| formula | symmetry | case | theory | remark | result | measured |
|---|---|---|---|---|---|---|
| hexagonal Ca6GaN5 | P63/mcm | Si_{Ga} center | DD-RSH-CAM | - | E(+1/0) - E_VBM 2.07 eV; donor ionization energy (+1/0) 0.03 eV | - |
| tetragonal AuMg5Pt4 | P4/mmm | - | DFT-r2SCAN | - | elastic constant C11 208 GPa; elastic constant C12 73.9 GPa; elastic constant C13 106 GPa; elastic constant C33 150 GPa; elastic constant C44 78.5 GPa; elastic constant C66 60.9 GPa | - |
| ZnV2O6 | P-31m | - | DFT-r2SCAN | - | E_above_hull 99 meV per atom; atomisation energy per atom 5.33 eV atom⁻¹; theoretical density 4.87 g/cm3 | ZnV2O6 (C2): density 4.38 g/cm³ (single crystal, X-ray density) |
| tetragonal Cu2HgS4Si | I-42m | - | r2SCAN+rVV10 | - | equilibrium crystal shape (ECS) elongation 1; particle flatness (Wulff model) 1.21; area fraction of the dominant facet family in the Wulff shape 48 %; Wulff-averaged surface energy 0.626 J m⁻²; formation energy E_f of 5 nm NPs -0.403 eV atom⁻¹; equilibrium crystal shape (ECS) sphericity Ψ 0.94 | - |
| monoclinic BeC64O64Ru15 | C2/m | - | r2SCAN+rVV10 | - | E_f -0.67 eV atom⁻¹ | - |
| monoclinic AgCaLaTe3 | P21/m | V_{Ag} center | DD-RSH-CAM | - | acceptor ionization energy (0/−1) 0.03 eV; E_CBM - E(0/−1) 1.35 eV | - |
| monoclinic Cl4OTlW | C2/m | - | r2SCAN+U+rVV10 | - | electron effective mass 1.60 m_e | - |
| cubic Al2Ni6Y3 | Im-3m | - | DFT-r2SCAN | - | absorption cross section per unit volume of a small sphere in water from 400 to 700 nm 19 μm²/μm³; absorption cross section per unit volume of a small sphere in water from 700 to 1350 nm 4.7 μm²/μm³ | - |
| orthorhombic Ba2Sb2Zn | Ibam | Li_{Zn} center, growth conditions giving the lowest defect formation energy | r2SCAN+rVV10 with HSE06 band edges | - | formation energy at the VBM for charge state 0 0.33 eV; formation energy at the VBM for charge state -1 0.35 eV | - |
| tetragonal Cu2HfSc3 | P4/mmm | V_{Sc} (q = 0) center (8-fold site), 24-atom supercell, elemental reference states | N12 | doubtful: it includes the strain energy of another functional's geometry | energy of formation 2.56 eV | - |
| rhombohedral boron subphosphide | R-3m | under 15 GPa pressure | DFT (LDA) | doubtful | hole eff. mass (directional harmonic avg.) 0.769 m_e | - |
| tetragonal Ba3F4Li2Te2 | I4/mmm | - | DFT-r2SCAN | - | mean atomic volume 23.4 A^3/atom | - |
| monoclinic Au4InSb | P2/c | In_{Au} (q = 0) center (site 2 of 2), 24-atom supercell, elemental reference states | AM05 | doubtful: it includes the strain energy of another functional's geometry | energy of formation -0.01 eV | - |
| tetragonal GaLaNb | P4/nmm | - | DFT-r2SCAN | - | wavelength of the reflectance dip 660 nm; R at the reflectance dip 50 % | - |
| monoclinic TaTe3V | C2/m | - | r2SCAN+rVV10 | - | elastic constant C46 0.9 GPa | - |
| RbYGeSe3 | P21/m | - | r2SCAN+rVV10 | - | E_above_hull 27 meV per atom; atomisation energy per atom 4.32 eV atom⁻¹; theoretical density 4.39 g/cm3 | - |
| tetragonal MoNbTa2 | P4/mmm | - | DFT-r2SCAN | - | theoretical Eg (with SOC) 0.00 eV | - |
| orthorhombic Ca2In5Pd3 | Cmc21 | - | DFT-r2SCAN | - | worst-axis resistivity scaling figure of merit ρ0 × λ 37.8 ×10⁻¹⁶ Ω m² | - |
| tetragonal Fe2Ga2La | I4/mmm | - | DFT-PBEsol | - | lowest zone-center optical phonon frequency (negative if imaginary) 83.00 cm⁻¹ | - |
| hexagonal At3Mo | P63/mcm | - | r2SCAN+rVV10 | - | VB1–VB2 splitting in the spin channel of the VBM 0.00 eV | - |
| rhombohedral CuO3P | R-3 | - | DFT-r2SCAN | - | electron effective mass in the ab plane 0.89 m_e; me* along c 1.2 m_e | - |
| ilmenite-type magnesium metagermanate | R-3 | Ge_{i} center | DFT-HSE06 | further charges may be stable | E(+1/0) - E_VBM 4.02 eV; donor ionization energy (+1/0) 1.91 eV | - |
| Sr2CuAg4Al5 | Amm2 | - | DFT-r2SCAN | - | mean atomic volume 20.5 A^3/atom | - |
| hexagonal O3S4Sr3Ta2 | P63 | - | DFT (LDA) | - | theoretical bandgap 0.00 eV | - |